{"formula": "cubic Nb2VW", "sg": "No. 225", "xc": "r²SCAN", "optical dielectric constant (real part, 633 nm)": 1.0, "imaginary relative permittivity (2nk) at 633 nm": 24}
{"formula": "orthorhombic RhAsO4", "sg": "No. 65", "xc": "r²SCAN", "optical dielectric constant (real part, 633 nm)": 8.1, "imaginary relative permittivity (2nk) at 633 nm": 0.70}
{"formula": "Zr5C4N", "sg": "R-3m", "xc": "r²SCAN", "optical dielectric constant (real part, 633 nm)": 9.1, "imaginary relative permittivity (2nk) at 633 nm": 14}
{"formula": "monoclinic ScAg8Zn2", "sg": "No. 12", "xc": "r²SCAN", "optical dielectric constant (real part, 633 nm)": -16, "imaginary relative permittivity (2nk) at 633 nm": 20}